First-principles data

At the r²SCAN level, MoNi9Sc2 in P4/mmm shows a color coordinate L* of 85, a CIELAB a* of -3, a yellowness (b*) of 2 and a chroma C* of 4. According to r2SCAN+rVV10 with HSE06 band edges, a Bi-on-F antisite in BiCa2F in P21/c (defect formation energy minimized over growth conditions) has a formation energy at the VBM for charge state +1 of 1.99 eV, a formation energy at the VBM for charge state 0 of 2.25 eV, a formation energy at the VBM for charge state -1 of 3.45 eV and a formation energy at the VBM for charge state -2 of 5.35 eV. At the r²SCAN level, CaGa4Ti2 in I4/mmm shows a modulus of elasticity in shear of 52.3 GPa, a Young's modulus E of 131 GPa, a Poisson ratio (ν) of 0.25, a mass per unit volume of 5.49 g cm⁻³, a bulk modulus B of 87.9 GPa and a universal anisotropy of 0.38. At the HSE06 level, CoInO4 in P21/c shows a formation enthalpy of -0.82 eV atom⁻¹. According to a photodiode's simulation (drift-diffusion, with HSE06's gap and AMSET on r2SCAN's bands), Cl2Cs2PdRb2Te2 in Cmmm (wavelength: 450, thickness: 1000, diameter: 30, bias: 2, gap: HSE06, bands: semilocal) has a bandwidth (BW) as a photodiode of 1.13 GHz, a quantum efficiency under 450 nm illumination of 100 %, a bandwidth-efficiency product of 1.13 GHz and a saturation current density J_sat of 60.4 A/cm². According to r²SCAN, NiRuSc2 in P4/mmm (under an applied pressure of 20 GPa) (remark: without LO-TO splitting) has a top zone-centre optical mode of 372 cm^-1. According to r²SCAN, TlNiPu2S4 in Cmcm has a n(Pu 5f) per atom summed over filled states of 5.3, a band center ε_5f − EF of occupied Pu states of -0.91 eV, a n(S 3p) per atom summed over filled states of 4.5 and a band center ε_3p − EF of occupied S states of -3.67 eV. According to r²SCAN, AgAl2CuS4 in I-42m (T/K = 600) has a size of cubic forces relative to harmonic forces in per cent for classical thermal motion of 29, a % of heat-carrying phonon scattering from 4ph processes of 30 and a Wigner coherence term as a percentage of total κL of 14.